Compound  Space group  Functional  Result
rhombohedral Ba₂AlTeO₆  R3̄m  r2SCAN  number of 5p electrons per barium atom in filled states 5.9; VBM-referenced center of mass of the occupied Ba 5p partial DOS -12.29 eV; number of 3p electrons per aluminum atom in filled states 0.6; VBM-referenced center of mass of the occupied Al 3p partial DOS -4.84 eV; number of 5s electrons per tellurium atom in filled states 1.2; VBM-referenced center of mass of the occupied Te 5s partial DOS -9.32 eV
monoclinic Ag₂Mn₃V₃O₁₂  C2/c  r2SCAN+U  number of 4d electrons per silver atom in filled states 9.9; VBM-referenced center of mass of the occupied Ag 4d partial DOS -2.25 eV; number of 3d electrons per manganese atom in filled states 5.0; VBM-referenced center of mass of the occupied Mn 3d partial DOS -3.27 eV; number of 3d electrons per vanadium atom in filled states 2.9; VBM-referenced center of mass of the occupied V 3d partial DOS -4.72 eV
monoclinic Na₄FeO₃  Cc  r2SCAN+U  number of 3d electrons per iron atom in filled states 6.1; VBM-referenced center of mass of the occupied Fe 3d partial DOS -3.32 eV; number of 2p electrons per oxygen atom in filled states 5.3; VBM-referenced center of mass of the occupied O 2p partial DOS -2.07 eV
C13H8N3O7Re  P-1  r2SCAN+rVV10  number of 2p electrons per nitrogen atom in filled states 3.5; VBM-referenced center of mass of the occupied N 2p partial DOS -5.61 eV; number of 1s electrons per hydrogen atom in filled states 0.6; VBM-referenced center of mass of the occupied H 1s partial DOS -7.13 eV
monoclinic La₄RuSn₂  C2/m  r2SCAN  number of 5d electrons per lanthanum atom in filled states 2.1; occupied La 5d band centre relative to EF -1.74 eV; number of 4f electrons per lanthanum atom in filled states 0.2; occupied La 4f band centre relative to EF -1.45 eV; number of 4d electrons per ruthenium atom in filled states 7.4; occupied Ru 4d band centre relative to EF -2.03 eV
orthorhombic La₃Rh₂Cu₂Si₄  Immm  r2SCAN  number of 3d electrons per copper atom in filled states 9.7; occupied Cu 3d band centre relative to EF -3.48 eV; number of 3p electrons per silicon atom in filled states 3.0; occupied Si 3p band centre relative to EF -2.97 eV
orthorhombic C₅H₉N₂O₈Y  C222₁  r2SCAN+rVV10  number of 2p electrons per nitrogen atom in filled states 4.1; VBM-referenced center of mass of the occupied N 2p partial DOS -5.19 eV; number of 1s electrons per hydrogen atom in filled states 0.7; VBM-referenced center of mass of the occupied H 1s partial DOS -5.90 eV; number of 4d electrons per yttrium atom in filled states 1.1; VBM-referenced center of mass of the occupied Y 4d partial DOS -3.81 eV
orthorhombic LaFe₁₀Si₂  Immm  r2SCAN  number of 3p electrons per silicon atom in filled states 3.3; occupied Si 3p band centre relative to EF -4.01 eV
Ba5WN5  C2/m  r2SCAN+rVV10  number of 5p electrons per barium atom in filled states 6.0; VBM-referenced center of mass of the occupied Ba 5p partial DOS -13.33 eV; number of 5d electrons per tungsten atom in filled states 3.6; VBM-referenced center of mass of the occupied W 5d partial DOS -4.36 eV; number of 2p electrons per nitrogen atom in filled states 4.4; VBM-referenced center of mass of the occupied N 2p partial DOS -2.64 eV
orthorhombic Mg₈Ir₂Pd  Immm  r2SCAN  number of 5d electrons per iridium atom in filled states 8.9; occupied Ir 5d band centre relative to EF -2.25 eV; number of 4d electrons per palladium atom in filled states 9.7; occupied Pd 4d band centre relative to EF -3.21 eV
garnet-type Ca₃In₂Ge₃O₁₂  -  r2SCAN  number of 4p electrons per germanium atom in filled states 1.0; VBM-referenced center of mass of the occupied Ge 4p partial DOS -3.49 eV; number of 2p electrons per oxygen atom in filled states 5.1; VBM-referenced center of mass of the occupied O 2p partial DOS -1.81 eV
CdCl2-type NiI2  R-3m  r2SCAN+U+rVV10  number of 3d electrons per nickel atom in filled states 8.4; VBM-referenced center of mass of the occupied Ni 3d partial DOS -3.77 eV; number of 5p electrons per iodine atom in filled states 5.4; VBM-referenced center of mass of the occupied I 5p partial DOS -2.17 eV
orthorhombic La₃PTe₂  Immm  r2SCAN+rVV10  number of 5d electrons per lanthanum atom in filled states 2.1; number of 4f electrons per lanthanum atom in filled states 0.2; occupied La 4f band centre relative to EF -2.28 eV; number of 3p electrons per phosphorus atom in filled states 3.8; occupied P 3p band centre relative to EF -2.72 eV; number of 5s electrons per tellurium atom in filled states 1.6
monoclinic MnFeNi₄  C2/m  r2SCAN  number of 3d electrons per manganese atom in filled states 5.7; occupied Mn 3d band centre relative to EF -2.44 eV; number of 3d electrons per iron atom in filled states 6.6; occupied Fe 3d band centre relative to EF -3.23 eV; number of 3d electrons per nickel atom in filled states 8.8; occupied Ni 3d band centre relative to EF -2.10 eV
orthorhombic Ba₃Au₄Bi₄  Immm  r2SCAN+rVV10  number of 6p electrons per bismuth atom in filled states 4.0; occupied Bi 6p band centre relative to EF -2.97 eV
trigonal TiTa₃Al₂C₂  P3m1  r2SCAN  number of 3d electrons per titanium atom in filled states 2.8; occupied Ti 3d band centre relative to EF -2.50 eV; number of 5d electrons per tantalum atom in filled states 3.9; occupied Ta 5d band centre relative to EF -3.45 eV; number of 3p electrons per aluminum atom in filled states 2.3; occupied Al 3p band centre relative to EF -3.25 eV
ScZrZn2Ga2  P-3m1  r2SCAN  number of 3d electrons per scandium atom in filled states 2.0; occupied Sc 3d band centre relative to EF -1.82 eV; number of 4d electrons per zirconium atom in filled states 3.3; occupied Zr 4d band centre relative to EF -2.04 eV; number of 3d electrons per zinc atom in filled states 9.9; occupied Zn 3d band centre relative to EF -7.66 eV
rhombohedral Ca₃Pb(CO₃)₄  R32  r2SCAN  number of 2p electrons per oxygen atom in filled states 4.9; VBM-referenced center of mass of the occupied O 2p partial DOS -3.23 eV
monoclinic Ru₂GeP  P2₁/c  r2SCAN  number of 4d electrons per ruthenium atom in filled states 7.4; occupied Ru 4d band centre relative to EF -2.78 eV; number of 4s electrons per germanium atom in filled states 1.3; occupied Ge 4s band centre relative to EF -9.11 eV; number of 4p electrons per germanium atom in filled states 2.6; occupied Ge 4p band centre relative to EF -3.86 eV
Pd2P2O7  C2/m  r2SCAN  number of 4d electrons per palladium atom in filled states 8.5; VBM-referenced center of mass of the occupied Pd 4d partial DOS -1.50 eV; number of 3p electrons per phosphorus atom in filled states 1.0; VBM-referenced center of mass of the occupied P 3p partial DOS -6.54 eV; number of 2p electrons per oxygen atom in filled states 4.8; VBM-referenced center of mass of the occupied O 2p partial DOS -4.58 eV
orthorhombic BiVO₄  Pnna  r2SCAN  number of 6s electrons per bismuth atom in filled states 1.7; VBM-referenced center of mass of the occupied Bi 6s partial DOS -7.94 eV; number of 6p electrons per bismuth atom in filled states 1.3; VBM-referenced center of mass of the occupied Bi 6p partial DOS -3.60 eV; number of 3d electrons per vanadium atom in filled states 2.9; VBM-referenced center of mass of the occupied V 3d partial DOS -3.51 eV
TiSbSe4  C2/m  r2SCAN+rVV10  number of 3d electrons per titanium atom in filled states 2.6; occupied Ti 3d band centre relative to EF -2.47 eV; number of 5s electrons per antimony atom in filled states 1.7; occupied Sb 5s band centre relative to EF -9.39 eV; number of 5p electrons per antimony atom in filled states 2.5; number of 4p electrons per selenium atom in filled states 4.5
orthorhombic TaFeCoPt  Pmmm  r2SCAN  number of 5d electrons per tantalum atom in filled states 4.0; occupied Ta 5d band centre relative to EF -3.66 eV; number of 3d electrons per iron atom in filled states 6.8; occupied Fe 3d band centre relative to EF -2.81 eV; number of 3d electrons per cobalt atom in filled states 7.9; occupied Co 3d band centre relative to EF -2.02 eV
monoclinic RaSn₅Br₁₂  C2/m  r2SCAN+rVV10  number of 5s electrons per tin atom in filled states 2.0; VBM-referenced center of mass of the occupied Sn 5s partial DOS -5.02 eV; number of 5p electrons per tin atom in filled states 1.4; number of 4p electrons per bromine atom in filled states 5.4; VBM-referenced center of mass of the occupied Br 4p partial DOS -2.32 eV
tetragonal SrSn₂Bi  P4/mmm  r2SCAN+rVV10  number of 5s electrons per tin atom in filled states 1.7; occupied Sn 5s band centre relative to EF -6.88 eV; number of 5p electrons per tin atom in filled states 2.6; occupied Sn 5p band centre relative to EF -2.54 eV; number of 6s electrons per bismuth atom in filled states 1.9; occupied Bi 6s band centre relative to EF -10.98 eV
V3NiIr2Ga2Al  Amm2  r2SCAN  number of 3d electrons per vanadium atom in filled states 3.9; occupied V 3d band centre relative to EF -2.07 eV; number of 3d electrons per nickel atom in filled states 8.9; occupied Ni 3d band centre relative to EF -2.57 eV; number of 5d electrons per iridium atom in filled states 7.9; occupied Ir 5d band centre relative to EF -3.64 eV
trigonal RbTiIO₆  P312  r2SCAN  number of 2p electrons per oxygen atom in filled states 4.9; VBM-referenced center of mass of the occupied O 2p partial DOS -1.89 eV
orthorhombic Sr₂ZnAs₂  Ibam  r2SCAN+rVV10  number of 3d electrons per zinc atom in filled states 10; VBM-referenced center of mass of the occupied Zn 3d partial DOS -7.23 eV; number of 4s electrons per arsenic atom in filled states 1.8; VBM-referenced center of mass of the occupied As 4s partial DOS -10.17 eV; number of 4p electrons per arsenic atom in filled states 4.9; VBM-referenced center of mass of the occupied As 4p partial DOS -1.83 eV
orthorhombic Zr₂CuB₂  Cmmm  r2SCAN  number of 4d electrons per zirconium atom in filled states 3.0; occupied Zr 4d band centre relative to EF -2.28 eV; number of 3d electrons per copper atom in filled states 9.6; occupied Cu 3d band centre relative to EF -3.09 eV; number of 2p electrons per boron atom in filled states 2.6; occupied B 2p band centre relative to EF -3.58 eV
HfNb4In  Cmmm  r2SCAN  number of 5d electrons per hafnium atom in filled states 2.9; occupied Hf 5d band centre relative to EF -1.76 eV; number of 4d electrons per niobium atom in filled states 4.3; occupied Nb 4d band centre relative to EF -1.72 eV; number of 5s electrons per indium atom in filled states 1.0; occupied In 5s band centre relative to EF -6.35 eV
orthorhombic TiTaW₄  Cmmm  r2SCAN  number of 3d electrons per titanium atom in filled states 2.8; occupied Ti 3d band centre relative to EF -1.57 eV; number of 5d electrons per tantalum atom in filled states 4.0; occupied Ta 5d band centre relative to EF -2.19 eV; number of 5d electrons per tungsten atom in filled states 5.0; occupied W 5d band centre relative to EF -2.25 eV
monoclinic Pd₃InSn₂  P2₁/m  r2SCAN  number of 4d electrons per palladium atom in filled states 9.3; occupied Pd 4d band centre relative to EF -3.48 eV; number of 5s electrons per indium atom in filled states 1.2; occupied In 5s band centre relative to EF -5.48 eV; number of 5p electrons per indium atom in filled states 1.9; occupied In 5p band centre relative to EF -3.26 eV